Compound & Space group & System & Theory & Remark & Lowest Γ-point phonon frequency excluding acoustic modes (imaginary reported as negative) [1/cm] \\
\hline
ε-Ti2N & P4_2/mnm, tetragonal & -3% biaxial strain in the (110) plane & hybrid DFT (HSE06) & - & 48.73 \\
LuScTi4Co6 & I4/mmm, tetragonal & - & MACE-MPA-0 (machine-learned potential) & - & 73.90 \\
Hg7S2Se3Te2 & R3m, rhombohedral & - & Stillinger-Weber (force field) & - & 18.53 \\
CoPt2Ni & P2/m, monoclinic & +2.4% biaxial strain in the (001) plane, other dimensions held & SevenNet-l3i5 (machine-learned potential) & - & 31.92 \\
Ba2Zn2OSe2F2 & I4/mmm & - & DFT-PBEsol & - & 42.35 \\
Sc2LiGa3 & P3m1, trigonal & - & DFT-PBEsol & - & 120.8 \\
SrMgO2 & P4/nmm, tetragonal & - & DFT (r2SCAN) & doubtful: two programs disagree under PBEsol & 82.22 \\
NiBiIn4 & P4/mmm & - & DFT (LDA) & - & 45.49 \\
PdCuAsO & P4/nmm, tetragonal & - & hybrid DFT (HSE06) & - & 15.97 \\
GeSSe & I2_12_12_1, orthorhombic & - & PET-OMAD-S (machine-learned potential) & - & 47.16 \\
MnCr5 & Cmmm, orthorhombic & - & PET-OMat-S (machine-learned potential) & - & 115.3 \\
Zr5V & C2/m, monoclinic & - & DFT-PBEsol & - & -39.91 \\